Simulation summary

| crystal | space group | case | method | remark | result | measured |
|---|---|---|---|---|---|---|
| cubic CsPd₂H | #227 | - | PBEsol | - | formation energy -0.17 eV per atom | - |
| monoclinic Ca₂Au₇Ge₂ | #12 | - | r²SCAN | - | unscreened plasma energy of free electrons 4.54 eV; least unscreened plasma energy over polarisations 3.41 eV; lowest plasmon 11.10 eV; plasmonic quality −ε1/ε2 at 633 nm 0.67; sunlight absorbed by an opaque piece 34 %; daylight through a 10 nm film 30 % | - |
| Ti5In4Ga | P4/mmm | - | r²SCAN | - | shear modulus 61.5 GPa; Young's modulus 153 GPa; Poisson ratio 0.25; density 6.93 g/cm³; hydrostatic bulk modulus 101 GPa; universal anisotropy index 0.47 | - |
| willemite (zinc silicate) | - | at 600 K | r²SCAN | - | cubic forces at classical thermal displacements percent of harmonic 22; four phonon percent of heat carrying phonons scattering 19; tunnelling percent of conductivity 21 | - |
| orthorhombic BiMg₂VO₆ | #62 | - | r²SCAN | - | energy above hull 4 meV/atom; cohesive energy 5.22 eV/atom; density 5.09 g/cm³; formation energy with spin-orbit coupling -2.439 eV/atom | BiMg2VO6 (Cmcm): density 5.093 g/cm³ (single crystal, calculated from X-ray cell, single-crystal X-ray diffraction) |
| rhombohedral Ba₂SeS | #166 | - | r²SCAN+SOC | - | valence split off energy 0.30 eV; valence spin splitting 0.00 meV; valence spin splitting coefficient α 0.00 eV Å; conduction spin splitting 0.00 meV; conduction spin splitting coefficient α 0.00 eV Å | - |
| tetragonal Si₂CS₂ | #119 | - | r²SCAN+D4 | - | net magnetic moment 0.00 μB per atom | - |
| monoclinic HfSnF₆ | #12 | 119Sn Mössbauer spectroscopy | r²SCAN | - | isomer shift against CaSnO3 or SnO2 (Sn) 4.71 mm/s; quadrupole splitting (Sn) -0.01 mm/s; field gradient Vzz (Sn) 0.144 ×10²¹ V/m²; field gradient's asymmetry (Sn) 0.06 | - |
| monoclinic RbIF₄ | #15 | - | r²SCAN | - | distance to the next valence band 0.00 eV | - |
| orthorhombic Sc₃RuSi₃ | #62 | - | r²SCAN | - | formation energy -0.92 eV per atom | - |
| trigonal In₅AlP₄As₂ | #156 | on the lattice of In5AlP4Sb2 | r²SCAN | without LO-TO splitting | highest zone-center phonon frequency 400 cm⁻¹ | - |
| AgSbS2 | P2/c | - | HSE06 | - | lattice constant a 5.644 Å; lattice constant b 5.788 Å; lattice constant c 12.19 Å; density 5.437 g/cm³; mean distance to the nearest neighbour 2.499 Å; β of the conventional cell 115.7 ° | AgSbS2 (miargyrite, C2/c): density 5.25 g/cm³ (specific gravity of mineral) |
| CsCdAsBr6 | P312 | - | r²SCAN+rVV10 | - | energy above hull 82 meV/atom; cohesive energy 2.54 eV/atom; density 3.90 g/cm³ | - |
| ScCoBC | P4/nmm | - | r²SCAN | - | mean Bader charge (Sc) 1.79 e; mean Bader charge (Co) 0.02 e; mean Bader charge (B) 0.43 e; mean Bader charge (C) -2.25 e | - |
| 1T-hafnium disulfide | - | temperature: 300 | Boltzmann equation in the hybrid HSE06+D3 | - | mean lattice thermal conductivity at 300 K by the Boltzmann equation in HSE06 14.76 W/(m K); lattice thermal conductivity in its worst direction at 300 K by the Boltzmann equation in HSE06 4.54 W/(m K); ratio of the best direction's lattice thermal conductivity to the worst's at 300 K by the Boltzmann equation in HSE06 4.38; mean width of the phonons, as a share of their frequency, at 300 K by the Boltzmann equation in HSE06 2.90 %; share of the lattice thermal conductivity that is tunnelling between modes at 300 K by the Boltzmann equation in HSE06 0.73 % | - |
| cubic In₇GaP₈ | #216 | P antisite on the Ga site (PGa) | r²SCAN+rVV10 with HSE06 band edges | further charges may be stable | zero phonon line (electron capture at charge +2) 0.77 eV; relaxation energy (electron capture at charge +2) 0.20 eV; mean phonon energy (electron capture at charge +2) 30 meV; lower bound on the Huang Rhys factor (electron capture at charge +2) 6.9; classical barrier to nonradiative capture (electron capture at charge +2) 0.40 eV; emission peak if radiative (electron capture at charge +2) 0.57 eV | - |
| trigonal K₃SnGe₂Br₉ | #164 | - | r²SCAN+rVV10 | - | energy above hull 71 meV/atom; cohesive energy 2.99 eV/atom; density 3.57 g/cm³; formation energy with spin-orbit coupling -1.140 eV/atom | - |
| SnTe(111) [Fm3̄m]/NaHoS₂(0001) [R3̄m] heterostructure | - | - | r²SCAN+rVV10 with HSE06 band edges | 4f levels left out | valence offset (film less substrate) 2.29 eV; conduction offset (film less substrate) -0.564 eV | - |
| orthorhombic BaLu₂S₄ | #62 | at 600 K | r²SCAN | - | frequency below which heat is carried (50%) 41 cm-1; frequency below which heat is carried (90%) 102 cm-1 | - |
| Tb2S3 | Pnma | at 300 K | r²SCAN | - | lattice thermal conductivity 3.5 W/(m K); isotopically pure lattice thermal conductivity 3.5 W/(m K); lattice thermal conductivity in 100 nm grains 2.5 W/(m K); lattice thermal diffusivity 2.0 mm²/s; isochoric heat capacity 1.76 MJ/(m³ K); heat capacity weighted anharmonic linewidth percent of frequency 1.8 | - |
| monoclinic Bi₂O₂(SO₄) | #15 | missing O atom (VO), site 8f at 0.25 0.47 0.62 | DD-RSH-CAM | further charges may be stable | transition level above valence band (+2/0) 3.06 eV; transition level below conduction band (+2/0) 1.74 eV | - |
| monoclinic Tl₃SmY₂Se₆ | #12 | - | r²SCAN+rVV10 | 4f levels left out | calculated band gap 1.42 eV | - |
| trigonal BaAlSiH | #156 | - | r²SCAN | - | elastic constant (C11) 132 GPa; elastic constant (C12) 30.6 GPa; elastic constant (C13) 24.5 GPa; elastic constant (C33) 74.2 GPa; elastic constant (C44) 42.5 GPa; elastic constant (C14) -16.1 GPa | - |
| TiGeTe6 | C2/m | - | r²SCAN+rVV10 | - | mean Bader basin volume (Ti) 10.8 Å³; mean Bader basin volume (Ge) 19.1 Å³; mean Bader basin volume (Te) 34.7 Å³ | - |